{"compound": "ZrCaSb2", "space_group": "R3m", "method": "PBEsol", "unit cell volume (hexagonal axes) [Å³]": 329.8, "number of atoms in the cell": 12}
{"compound": "Al4Ni3Pt", "space_group": "Pm", "method": "PBE", "unit cell volume [Å³]": 104.6, "number of atoms in the cell": 8}
{"compound": "CuGaF2Cl2", "space_group": "P4mm", "method": "LDA", "unit cell volume [Å³]": 87.13, "number of formula units Z": 1}
{"compound": "LuAlO3 (LuAP)", "space_group": "Pnma", "method": "r²SCAN", "unit cell volume (20 atoms) [Å³]": 198.4}
{"compound": "Pd2MgCa", "space_group": "Fm-3m", "method": "PBEsol", "unit cell volume (Z = 4) [Å³]": 291.0}
{"compound": "HgPt2Sc2", "space_group": "P4mm", "method": "r2SCAN+rVV10", "unit cell volume [Å³]": 183.3, "number of formula units Z": 2}
{"compound": "VMo2Si2C5", "space_group": "P3m1", "method": "LDA", "unit cell volume (Z = 1) [Å³]": 112.1, "volume per atom [Å³]": 11.21}
{"compound": "Sn4Au2Pd", "space_group": "R-3m", "method": "LDA", "unit cell volume (hexagonal axes) [Å³]": 468.1, "number of atoms in the cell": 21}